Calculated properties

- Rb2UI4Br2 (C2/m, no. 12): HSE06 calculated min. direct gap 2.60 eV